[anisotropic Eliashberg theory in r2SCAN] ZrNb2C3 in P-3m1: r2SCAN superconducting critical temperature from the anisotropic Eliashberg equations with any spin–orbit coupling (SOC) correction applied = 8.1 K